DFT results

glassy O₀.₆₆₆₇Zr₀.₃₃₃₃, nitrogen in an interstitial position, site-averaged by HSE06 hybrid DFT (remark: this method failed its lab check; a learned potential made the glass) → effective correlation energy U for charge state 0 0.00 eV, effective correlation energy U for charge state -1 1.20 eV, effective correlation energy U for charge state -2 -1.22 eV
glassy O₀.₆₆₆₇Ti₀.₃₃₃₃, rhenium incorporated on the titanium site, site-averaged by HSE06 hybrid DFT (remark: this method failed its lab check; a learned potential made the glass; only 2 of 6 sites gave a value) → effective correlation energy U for charge state 0 0.55 eV